First-principles data

With r2SCAN+rVV10, we obtain for WSi2(001) (I4/mmm)/Ta2C(0001) (P-3m1) a work of interfacial separation of 4.97 J/m², a shortest interfacial contact distance of 2.41 angstrom and a CPD of -0.41 eV.
Calculations on MoSe2(0001) (P6_3/mmc)/BeTe(110) (F-43m) with r2SCAN+rVV10 yield a work of interfacial separation of 0.22 J/m², a shortest interfacial contact distance of 3.66 angstrom and a dipole potential step across the interface of 0.12 eV.
With r2SCAN+rVV10, we obtain for Ni2Si(100) (Pnma)/BaH2(011) (Pnma) (remark: this method failed a lab check: work of separation) a work of interfacial separation of 2.01 J/m².
With r2SCAN+rVV10, we obtain for KSmS2(10-11) (R-3m)/CuGaS2(110) (I-42d) a work of interfacial separation of 0.360 J/m², a shortest interfacial contact distance of 2.30 angstrom and a dipole potential step across the interface of -1.53 eV.
Calculations on ZrSi(001) (Cmcm)/SiC(110) (F-43m) with r2SCAN+rVV10 (remark: this method failed a lab check: work of separation) yield a work of interfacial separation of 2.77 J/m².
With r2SCAN+rVV10, we obtain for SrO(100) (Fm-3m)/Sr3Sn2O7(100) (Cmcm) a work of interfacial separation of 0.641 J/m², a shortest interfacial contact distance of 2.50 angstrom and a dipole potential step across the interface of -0.201 eV.
Calculations on WTe2(001) (Pmn2_1)/V3B4(112) (Immm) with r2SCAN+rVV10 yield a work of interfacial separation of 0.769 J/m², a shortest interfacial contact distance of 2.67 angstrom and a CPD of -0.208 eV.
Calculations on GeAsSe(001) (Pnna)/Cs2ZrCl6(100) (Fm-3m) with r2SCAN+rVV10 yield a work of interfacial separation of 0.15 J/m², a shortest interfacial contact distance of 3.51 angstrom and a dipole potential step across the interface of 0.33 eV.